DFT results

compound, space group, functional, interband ε2 (0.5 eV), interband ε2 (0.75 eV), interband ε2 (1 eV), interband ε2 (1.25 eV), interband ε2 (1.5 eV), interband ε2 (2 eV)
monoclinic Pd8SnP2, No. 12, r2SCAN meta-GGA, 75, 40, 33, 30, 22, 16